Calculated properties

[r2SCAN+rVV10] Co3PdNi2 in P2/m: unit-cell volume (6 atoms) = 68.42 Å³
[r²SCAN] Ag10PdTiLi2B4 in P3m1, trigonal: unit-cell volume = 257.2 Å³, number of atoms in the cell = 18
[r²SCAN] Ni5Al3Si7 (nickel aluminum silicide) in C2, monoclinic: unit-cell volume = 399.9 Å³, number of formula units Z = 2, volume per atom = 13.33 Å³
[PET-MAD-S 1.6+D3(BJ) (machine-learned potential)] LiBiI4 (lithium bismuth iodide) in Imma, orthorhombic: unit-cell volume (Z = 4) = 887.9 Å³